crystal	symmetry	theory	result
tetragonal Nb$_{2}$VRu$_{3}$	#123	r2SCAN meta-GGA	energy above the ground-state hull 57 meV per atom; cohesive energy of the solid 6.33 eV/atom; density of states at the Fermi level 0.96 per eV per atom; bare electronic specific heat coefficient γ 13.62 mJ/(mol K²); density 9.99 g/cm³
ScPdGe	P-62m	r2SCAN meta-GGA	C$_{V}$ at 50 K 21.6 J/(mol K); C$_{V}$ at 100 K 48.3 J/(mol K); C$_{V}$ at 200 K 66.0 J/(mol K); C$_{V}$ at 298 K 70.8 J/(mol K); C$_{V}$ at 600 K 73.8 J/(mol K); C$_{V}$ at 1000 K 74.4 J/(mol K)
Hf4FeNiP2	Pm	r2SCAN meta-GGA	energy above the ground-state hull 57 meV per atom; cohesive energy of the solid 6.10 eV/atom; density of states at the Fermi level 0.53 per eV per atom; bare electronic specific heat coefficient γ 9.92 mJ/(mol K²); density 11.36 g/cm³; formation energy with SOC -0.907 eV/atom
tetragonal Ca$_{2}$NiIr$_{3}$Si$_{4}$	#115	r2SCAN meta-GGA	energy above the ground-state hull 71 meV per atom; cohesive energy of the solid 5.75 eV/atom; density of states at the Fermi level 0.60 per eV per atom; bare electronic specific heat coefficient γ 14.2 mJ/(mol K²); density 8.38 g/cm³; formation energy with SOC -0.852 eV/atom
cubic MgPtAs	#216	r2SCAN meta-GGA	energy above the ground-state hull 95 meV per atom; cohesive energy of the solid 4.09 eV/atom; density of states at the Fermi level 0.42 per eV per atom; bare electronic specific heat coefficient γ 3.00 mJ/(mol K²); density 8.79 g/cm³; formation energy with SOC -0.652 eV/atom
La2NiGa	P21/m	r2SCAN meta-GGA	energy above the ground-state hull 14 meV per atom; cohesive energy of the solid 4.31 eV/atom; density of states at the Fermi level 0.85 per eV per atom; bare electronic specific heat coefficient γ 7.96 mJ/(mol K²); density 6.74 g/cm³
orthorhombic EuAu$_{3}$In$_{3}$	#59	r2SCAN meta-GGA	energy above the ground-state hull 0.0 meV per atom; cohesive energy of the solid 3.37 eV/atom; density of states at the Fermi level 0.41 per eV per atom; bare electronic specific heat coefficient γ 6.79 mJ/(mol K²); density 11.17 g/cm³; formation energy with SOC -0.571 eV/atom
orthorhombic NbPdSi	#62	PBEsol+DMFT	Sommerfeld coefficient 4.461 mJ/(mol K²)
Sr2SnWO6	R-3	PET-MAD, harmonic, on a structure that the potential relaxed and DFT didn't	MLIP ratio of the top to the bottom of the first phonon gap (1 if gapless) 1.15; MLIP zero-point energy E$_{ZPE}$ 57.6 meV per atom; vibrational contribution to the entropy at T = 298 K (ML potential) 249 J/(mol K)
Y2TiIrSi2	P-4m2	PBEsol+DMFT	Sommerfeld coefficient 22.572 mJ/(mol K²)
monoclinic Y$_{4}$CSeS$_{2}$	#10	r2SCAN meta-GGA	energy above the ground-state hull 40 meV per atom; cohesive energy of the solid 5.91 eV/atom; density of states at the Fermi level 0.29 per eV per atom; bare electronic specific heat coefficient γ 5.36 mJ/(mol K²); density 5.08 g/cm³
hexagonal HfRh$_{6}$Si$_{4}$	#187	r2SCAN meta-GGA	energy above the ground-state hull 0.0 meV per atom; cohesive energy of the solid 6.19 eV/atom; density of states at the Fermi level 0.33 per eV per atom; bare electronic specific heat coefficient γ 8.5 mJ/(mol K²); density 9.79 g/cm³; formation energy with SOC -0.940 eV/atom